Calculated properties

layered lithium niobite by DFT-HSE06 => unit cell volume (8 atoms) 75.36 Å³
Sc₇GaN₈ in P4/mmm by DFT-r2SCAN => unit cell volume 178.8 Å³, number of formula units Z 1